{"compound": "hexagonal FeInO3", "system": "(10-10) face", "method": "r²SCAN+U", "adsorption energy of H on an anion [eV]": -1.21}
{"compound": "Mn4Ta2O9", "space_group": "P-3c1", "system": "(01-12) surface, on: anion", "method": "r²SCAN+U", "adsorption energy of H on an anion [eV]": -0.24}